Simulation summary

Calculations on NaLiSn4Cl10 [#97] with GGA-PBEsol yield a volume of the unit cell of 785.5 Å³ and a number of atoms in the cell of 32.

Calculations on W2Hf2C3 [C2/m] with GGA-PBEsol yield a volume of the unit cell of 175.2 Å³ and a number of atoms in the cell of 14.

Calculations on V5Ir [#65] with r²SCAN yield a volume of the unit cell (12 atoms) of 159.5 Å³.

Calculations on AlGaSe2Te [#160] with PBE+D3(BJ) yield a volume of the unit cell (hexagonal axes) of 341.6 Å³ and a number of formula units Z of 3.

Calculations on Na2Mg5InSn2 [P63/mmc] with r²SCAN yield a volume of the unit cell of 546.8 Å³ and a number of atoms in the cell of 20.

Calculations on PbSnTe2 [R3m] with GGA-PBEsol yield a volume of the unit cell (hexagonal axes, Z = 3) of 395.2 Å³ and a volume per atom of 32.93 Å³.

Calculations on Pr4SnTe3 [#139] with r²SCAN yield a volume of the unit cell of 532.6 Å³ and a number of atoms in the cell of 16.

With r²SCAN, we obtain for ZnSiN2 [#122] a volume of the unit cell of 163.7 Å³ and a number of formula units Z of 4.

Calculations on C15 LaNi2 [#227] with optPBE-vdW yield a volume of the unit cell of 407.2 Å³, a number of formula units Z of 8 and a volume per atom of 16.97 Å³.

With GGA-PBE, we obtain for InGaAs2 [#8] a volume of the unit cell of 650.5 Å³ and a number of formula units Z of 6.

Calculations on Mg5CdS6 [#12] with r2SCAN+rVV10 yield a volume of the unit cell of 431.0 Å³, a number of atoms in the cell of 24 and a volume per atom of 17.96 Å³.

With GGA-PBE, we obtain for eta-Cu2In [P63/mmc] a volume of the unit cell (Z = 2) of 93.16 Å³.

With GGA-PBEsol, we obtain for ScGa3Al2P6 [#156] a volume of the unit cell of 252.8 Å³, a number of atoms in the cell of 12 and a volume per atom of 21.06 Å³.

With GGA-PBEsol, we obtain for Y2MnZrS6 [#146] a volume of the unit cell (hexagonal axes, 30 atoms) of 658.9 Å³.

With PET-MAD-S 1.6 (machine-learned potential), we obtain for Cs4TlF5 [#79] a volume of the unit cell of 520.1 Å³, a number of atoms in the cell of 20 and a volume per atom of 26.00 Å³.

Calculations on Mg4Si [#166] with r²SCAN yield a volume of the unit cell (hexagonal axes) of 672.0 Å³ and a number of atoms in the cell of 30.

With vdW-DF3-opt1, we obtain for HfS2 [#166] a volume of the unit cell (hexagonal axes) of 200.2 Å³ and a number of atoms in the cell of 9.

With r²SCAN, we obtain for SrPdAgGe2 [#119] a volume of the unit cell (Z = 2) of 205.7 Å³ and a volume per atom of 20.57 Å³.

Calculations on ZrNiCuAl [P-6m2] with HISS yield a volume of the unit cell (Z = 2) of 118.6 Å³.

Calculations on CsRbNa4P2 [Pmm2] with HSE06 yield a volume of the unit cell of 247.9 Å³ and a number of atoms in the cell of 8.

Calculations on beta″-MgAl3 with SCAN yield a volume of the unit cell of 69.21 Å³ and a number of atoms in the cell of 4.

Calculations on TlAl2AsO6 [#147] with r2SCAN+rVV10 yield a volume of the unit cell of 243.4 Å³, a number of formula units Z of 2 and a volume per atom of 12.17 Å³.

With HSE06, we obtain for LaAgO2 [#166] a volume of the unit cell (hexagonal axes, Z = 3) of 233.2 Å³.

With GGA-PBE, we obtain for InBiTaSbO8 [#8] a volume of the unit cell of 340.3 Å³ and a number of formula units Z of 2.

Calculations on TaP [#187] with GGA-PBE yield a volume of the unit cell of 31.93 Å³, a number of formula units Z of 1 and a volume per atom of 15.97 Å³.

With GAM, we obtain for FrAg2CuS2 [C2/m] a volume of the unit cell of 408.8 Å³ and a number of atoms in the cell of 12.

Calculations on Ti7C3N4 [I4mm] with r²SCAN yield a volume of the unit cell of 274.0 Å³ and a number of atoms in the cell of 28.

With r²SCAN, we obtain for Cd2SiS4 [#70] a volume of the unit cell (Z = 8) of 1268 Å³.

Calculations on Hg3ZnSe2Te2 [#160] with HSE06 yield a volume of the unit cell (hexagonal axes) of 739.2 Å³ and a number of atoms in the cell of 24.

Calculations on Sc2MnC2 [#12] with GGA-PBEsol yield a volume of the unit cell of 255.4 Å³ and a number of formula units Z of 4.

Calculations on BaSnS3 [#167] with GGA-PBEsol yield a volume of the unit cell (hexagonal axes, 30 atoms) of 743.4 Å³.

With MACE-MPA-0 (machine-learned potential), we obtain for In2GaN3 [#156] a volume of the unit cell of 176.0 Å³ and a number of atoms in the cell of 12.